First-principles data

According to r2SCAN, antifluorite Rb2Te has a cell volume (Z = 4) of 625.4 Å³.

At the optB88-vdW level, rock-salt ZrN (Fm-3m) shows a unit cell volume (Z = 4) of 97.15 Å³.

At the PBEsol level, Au3Sb (Pmmn) shows a conventional cell volume (8 atoms) of 154.3 Å³.

At the r²SCAN+U level, Mg2NiO3 (P-3m1) shows a conventional cell volume of 55.44 Å³ and a number of atoms in the cell of 6.

According to PET-MAD-S 1.6 (machine-learned potential), Sc4SbBi3 (P2/c) has a cell volume of 429.0 Å³ and a number of atoms in the cell of 16.

At the PET-OMat-S (machine-learned potential) level, strontiofluorite (SrF2) shows a volume of the unit cell (12 atoms) of 201.8 Å³.

At the SevenNet-l3i5 (machine-learned potential) level, HfNb2C3 (C2/m) shows a volume of the unit cell of 282.5 Å³ and a number of atoms in the cell of 24.

At the EAM (force field) level, Co3Fe (Pm-3m) shows a unit cell volume of 45.07 Å³, a number of atoms in the cell of 4 and a volume per atom of 11.27 Å³.

At the HSE06 level, Nb4Ru (R-3m) shows a cell volume V (hexagonal axes) of 251.0 Å³ and a number of atoms in the cell of 15.

According to rVV10, WMoSe3Te (P3m1) has a unit cell volume of 270.9 Å³ and a number of atoms in the cell of 12.

According to PBE, Ta2Ag (P-3m1) has a conventional cell volume (Z = 1) of 54.76 Å³ and a volume per atom of 18.25 Å³.

At the PET-OMAD-S (machine-learned potential) level, ordered Sn0.1Si0.4Ge0.5 (I-4m2) shows a cell volume V of 450.4 Å³, a number of atoms in the cell of 20 and a volume per atom of 22.52 Å³.

According to optB88-vdW, Lu2In2Se5S (Cm) has a unit cell volume of 561.5 Å³ and a number of formula units Z of 2.

At the PBEsol level, ScZrCo2 (Cmmm) shows a unit-cell volume (Z = 2) of 121.6 Å³.

According to r2SCAN, CsLa2CuSe4 (Cmcm) has a unit cell volume of 976.6 Å³, a number of formula units Z of 4 and a volume per atom of 30.52 Å³.

According to LDA, IrRh2Zn (I-4m2) has a unit-cell volume (Z = 2) of 106.4 Å³.

At the PET-MAD-S 1.6+D3(BJ) (machine-learned potential) level, GeSSe (P3m1) shows a volume of the unit cell of 63.40 Å³ and a number of atoms in the cell of 3.

At the AM05 level, In10GaGe (C2) shows a unit cell volume of 598.8 Å³, a number of formula units Z of 2 and a volume per atom of 24.95 Å³.

According to revTPSS, AlB2-type MgB2 (P6/mmm) has a unit cell volume (3 atoms) of 28.53 Å³.

At the LDA level, Cu shows a cell volume V (4 atoms) of 43.41 Å³.

According to PBEsol, LuIn3 (Pm-3m) has a volume of the unit cell (4 atoms) of 92.38 Å³.

According to PET-OMAD-S+D3(BJ) (machine-learned potential), Sr2ZnSbBi (Pmmn) has a cell volume V of 300.0 Å³ and a number of atoms in the cell of 10.

According to PBEsol, ordered Ta1.5Nb0.5Ru (C2/m) has a unit cell volume (24 atoms) of 389.2 Å³.

According to PBEsol, cuprite (Cu2O) has a unit cell volume of 75.11 Å³, a number of atoms in the cell of 6 and a volume per atom of 12.52 Å³.

According to PBE, MgCdZnO3 (P3m1) has a unit cell volume (6 atoms) of 66.62 Å³ and a volume per atom of 11.10 Å³.

According to r²SCAN+U, SrBiCoSbO6 (R3) has a unit cell volume (hexagonal axes) of 420.3 Å³ and a number of atoms in the cell of 30.

According to PBEsol, Cu2GaAlSe4 (C2) has a unit cell volume of 343.0 Å³, a number of formula units Z of 2 and a volume per atom of 21.44 Å³.

At the HISS level, TaTi5In2 (I4/mmm) shows a cell volume V (Z = 2) of 286.9 Å³ and a volume per atom of 17.93 Å³.

At the PBEsol level, HfSiO4 (P-3m1) shows a cell volume (12 atoms) of 270.3 Å³.

According to r²SCAN+U, TlCuO (I41/a) has a conventional cell volume of 945.1 Å³ and a number of atoms in the cell of 48.

According to PET-OMat-S (machine-learned potential), YMnGa (P4/nmm) has a volume of the conventional unit cell of 118.6 Å³ and a number of formula units Z of 2.

According to PET-OMat-S (machine-learned potential), VPtNi2Si4 (Pm) has a volume of the unit cell (8 atoms) of 111.5 Å³ and a volume per atom of 13.94 Å³.